Calculations on Mg3Pd4Sn (I4/mmm) with r²SCAN yield a calculated energy band gap of 0.00 eV.

Calculations on Ca2Cl2Cu2O4Yb (I4/mmm) with r2SCAN+U yield a calculated energy band gap of 0.00 eV.

With PBEsol+DMFT, we obtain for CuMnSi4Y2 (Amm2) (in the La2MnCuSi4 lattice) a calculated energy band gap of 0.00 eV.

With HSE, we obtain for C10H10N4O8U (P-1) a calculated energy band gap of 4.06 eV.

With HSE, we obtain for Cl12CuFr4Sb2 (C2/m) a calculated energy band gap of 1.01 eV.

Calculations on Cu2MgS2 (R-3m) with HSE12s yield a calculated energy band gap of 2.19 eV.

Calculations on palladium(II) fluoride (P2_1/c) with HSE yield a calculated energy band gap of 2.85 eV.

With HSE, we obtain for Al3Cl12Dy (P3_112) (remark: 4f levels left out) a calculated energy band gap of 5.70 eV.